Calculated properties

formula & symmetry & method & partial DOS of Nb 4d states at E$_F$ per eV and Nb atom & partial DOS of Mn 3d states at E$_F$ per eV and Mn atom & partial DOS of Ru 4d states at E$_F$ per eV and Ru atom & partial DOS of Zn 3d states at E$_F$ per eV and Zn atom \\
\hline
cubic NbMnRuZn & #216 & DFT-r2SCAN & 0.81 & 0.74 & 0.53 & 0.011 \\